Q: What does r2SCAN+rVV10 give for Ni₄Au₂Sn₇ (space group C2/m, #12)?
A: The unit cell volume is 494.5 Å³ and the number of formula units Z is 2.

Task: estimate the PBEsol result for LaLuB₆C₆ (space group R3m, #160).
Answer: volume of the unit cell (hexagonal axes) 403.2 Å³ and number of atoms in the cell 42

Task: estimate the r2SCAN result for Hf₂TiN₃ (space group P6₃/mmc, #194).
Answer: volume of the conventional unit cell 132.0 Å³ and number of formula units Z 2

Q: What does r2SCAN give for Rb₂Na₂CeO₄ (space group C2/m, #12)?
A: The volume of the unit cell (Z = 2) is 337.7 Å³ and the volume per atom is 18.76 Å³.

Q: What does r2SCAN give for Be₂GeO₄ (space group Pnma, #62)?
A: The cell volume (28 atoms) is 261.8 Å³.

Task: estimate the HSE06 result for PbZn₄SeTe₄ (space group R3m, #160).
Answer: volume of the conventional unit cell (hexagonal axes) 919.7 Å³, number of formula units Z 3 and volume per atom 30.66 Å³

Task: estimate the r2SCAN+rVV10 result for cubic SrTiO₃ (space group Pm3̄m, #221).
Answer: volume of the unit cell 59.56 Å³ and number of atoms in the cell 5

Q: What does r2SCAN+rVV10 give for Pb2MgTeO6 (space group R-3)?
A: The unit-cell volume (hexagonal axes, Z = 3) is 378.9 Å³.

Task: estimate the PBEsol result for LiI (space group Fm3̄m, #225).
Answer: unit cell volume (8 atoms) 205.8 Å³

Task: estimate the PBE result for TiSiO₄ (space group F4̄3m, #216).
Answer: unit cell volume (Z = 4) 502.6 Å³ and volume per atom 20.94 Å³

Task: estimate the r2SCAN result for InSnTe (space group R3̄m, #166).
Answer: conventional cell volume (hexagonal axes) 667.6 Å³, number of atoms in the cell 18 and volume per atom 37.09 Å³

Task: estimate the r2SCAN+rVV10 result for Mg₂AuAg (space group P4/mmm, #123).
Answer: unit cell volume 69.64 Å³ and number of atoms in the cell 4